Computed values

Crystal, Theory, Energy per unit interface area [J m-2]
Pt3Sn on a 6H-SiC(000-1) substrate, DFT-r2SCAN, -0.10
ScIr on c-BN(110), DFT-r2SCAN, 2.68
MgIr2 on AlN(10-10), DFT-r2SCAN, 2.12
"α-FeSi2 on Si(001), with segregated Sc", DFT-r2SCAN, 0.67
HfGe2 on an InAlAs2(001) substrate, DFT-r2SCAN, -0.156
MoB on a Ge(001) substrate, DFT-r2SCAN, 1.88
TiSi on a GaAs(001) substrate, DFT-r2SCAN, 0.95
TiS on an InGaP2(001) substrate, DFT-r2SCAN, 0.93
"GdSi on a Si(110) substrate, with Al segregated at the interface", DFT-r2SCAN, 0.89
Ta2Ni on an AlGaAs2(110) substrate, DFT-r2SCAN, 1.04
"Ru2Si on a Si(110) substrate, with Er segregated at the interface", DFT-r2SCAN, -0.78
Ni on an AlSb(110) substrate, DFT-r2SCAN, 0.28